DFT results

Formula & Space group & Method & Remark & E$_{mix}$ (ref. BeHg$_3$Te$_4$ and BeHg$_3$S$_4$, both P-43m) [meV/atom] \\
\hline
BeHg$_3$Te$_2$S$_2$ & Cmm2, orthorhombic & GGA-PBEsol & doubtful: the cell and its end members may not have kept one structure & 30.57 \\